First-principles data

1. rock-salt gallium mononitride: DFT-HSE06 net magnetic moment 0.00 μB/formula unit
2. Al4NiY (Cmcm): DFT-r2SCAN total magnetic moment per formula unit 0.00 μB